| formula | space group | system | functional | remark | result |
|---|---|---|---|---|---|
| half-Heusler HfPdSn | - | - | HSE12s | - | softest optical mode frequency at q = 0 (negative if unstable) 154.0 cm-1 |
| B₂PAs | P-4m2, #115 | P = 16 GPa | GGA-PBEsol | without LO-TO splitting | top zone-centre optical mode 829 cm-1 |
| SrCaYBiO₆ | P-1, #2 | - | r²SCAN | - | r.m.s. amplitude of vibration of oxygen parallel to the a axis at 298 K 0.093 Å; rms displacement of O along the b axis at 298 K 0.094 Å; O c-axis RMS displacement at 298 K 0.101 Å |
| Ta2NbCr | P4/mmm | - | r²SCAN | - | hyperbolic spectral bandwidth Δ(ħω) 0.00 eV; average interband ε₂ between 800 and 2500 nm 34 |
| strontium cobalt iron oxide (Sr₂CoFeO₆) | Cmmm, #65 | - | r²SCAN+U | - | unscreened plasma energy of the conduction electrons 2.82 eV; smallest principal value of unscreened ħω_p 2.60 eV; position of the lowest plasmon resonance 4.02 eV; width of the transparent region above the plasmon frequency 0.00 eV; solar absorptivity of the opaque material 61 %; T_vis of a 10 nm film 49 % |
| GaIrO4 | P21/c | - | r²SCAN | - | total magnetic moment per atom 0.00 Bohr magnetons per atom |
| intermetallic MgAlIn₂ | I-4m2, #119 | +3% isotropic strain within the (001) plane | HSE | doubtful: the k-mesh, or the interpolation on it, may be too coarse | N(E) within ~0.2 eV of E_F 0.388 states/eV per atom; average electron speed at the Fermi level 12.47 10⁵ m/s |
| AgTi4 | I4/mmm | on the lattice of AgAl4 | HSE | without LO-TO splitting | top zone-centre optical mode 281 cm-1 |
| magnesium scandium protactinium nitride (Mg₂ScPaN₄) | P2/m, #10 | - | r²SCAN | - | mean Bader atomic volume of magnesium 5.2 Å^3; mean Bader atomic volume of scandium 8.9 Å^3; mean Bader atomic volume of protactinium 15.5 Å^3; mean Bader atomic volume of nitrogen 15.9 Å^3 |
| K₅AuO₂Te | P4/mmm, #123 | - | r²SCAN+rVV10 | - | V/N 29.1 Å3/atom |
| molybdenite (moly disulfide) | P6₃/mmc, #194 | O–Ti complex (O_S–Ti_Mo) | r²SCAN | - | trap level E_t − E_v (-1/0) 0.13 eV; trap level E_t − E_v (-2/-1) 0.50 eV |
| intermetallic TiV₅ | P-1, #2 | - | r²SCAN | - | intraband plasma frequency 3.83 eV; rms electron group velocity at E_F 2.77 ×10⁵ m/s; ρ_0 × λ 10.0 ×10⁻¹⁶ Ω m²; minimum plasma energy ħω_p 3.77 eV; largest principal plasma frequency 3.95 eV; best-axis ρλ 9.21 ×10⁻¹⁶ Ω m² |
| intermetallic TaMoRh₈ | Cmmm, #65 | +2% isotropic strain within the (001) plane | r²SCAN | - | V/N 14.5 Å3/atom |
| intermetallic V₄CrFe | C2/m, #12 | - | r²SCAN | - | V 3d PDOS per atom integrated over occupied states 3.9; barycentre of the filled part of the V 3d band referenced to the Fermi energy -1.72 eV; Cr 3d PDOS per atom integrated over occupied states 5.3; barycentre of the filled part of the Cr 3d band referenced to the Fermi energy -1.69 eV; Fe 3d PDOS per atom integrated over occupied states 6.9; barycentre of the filled part of the Fe 3d band referenced to the Fermi energy -2.36 eV |
| ordered Sn₀.₅Si₀.₅O₂ | P2, #3 | - | r²SCAN+rVV10 | - | V/N 12.6 Å3/atom |
| La2CoB10 | Pbam | - | r²SCAN | - | absorption cross section per unit volume of a small sphere in water from 400 to 700 nm 12 μm²/μm³; absorption cross section per unit volume of a small sphere in water from 700 to 1350 nm 6.7 μm²/μm³ |